1. BaSiO3 in P212121: HSE06 calculated E_g 6.48 eV